Computed values

Ga6Te5Se in Cm, sheet, 2 layers / TASK (remark: doubtful) / surface electron affinity χ 2.98 eV
layered hexagonal MgMoN2, (0001) surface plane, top layer a half layer of Mg, then N, from the bulk band edges / r²SCAN / surface electron affinity χ 1.88 eV